trigonal Li2Pt3Al6 (space group No. 164)
functional: r²SCAN
least plasma energy over polarisations: 5.72 eV
share of sunlight that a flat surface absorbs: 24 %
plasmonic quality −ε1/ε2 at 633 nm: 4.09
reflectance at 633 nm: 87 %
transmittance of daylight through a film 10 nm thick: 74 %